Computed values

crystal	space group	case	theory	calculated E_g (direct) [eV]
Ag2HgSiSe4	Pmn21	-	HSE	1.034
MgLi2Br4	Cmmm	+1.5% shear strain between [100] and [001]	LAK	5.587
SbNS2Cl6	Immm	at 1 GPa	mTASK	2.779
AgZnGaTe3	Cm	(010) surface, 8.7 Å film	AM05	1.566